Simulation summary

| compound | space group | case | theory | energy change on oxygen adsorption using the HSE06 hybrid functional with Grimme's D4 dispersion [eV] | energy change on sulfur adsorption using the HSE06 hybrid functional with Grimme's D4 dispersion [eV] | ΔE_O* − ΔE_S* at the HSE06-D4 level [eV] |
|---|---|---|---|---|---|---|
| HgCd2Te3 | Cc | (010) surface | the study of adsorption in HSE06+D4 (starting from r²SCAN+rVV10's structures) | 2.34 | 0.63 | 1.715 |